First-principles data

Crystal & Method & Strongest infrared line in HSE06 [cm⁻¹] & Strength of the strongest infrared line in HSE06 [km/mol per formula unit] & Strength per volume of all the infrared lines in HSE06 [km/mol per Å³] & Share of the strongest infrared line in the strength of all, in HSE06 [%] & Highest vibration at Γ, without the longitudinal shift, in HSE06 [cm⁻¹] \\
\hline
monoclinic In$_{2}$Ge$_{2}$O$_{7}$ & HSE & 723 & 1639 & 52.42 & 22 & 1030 \\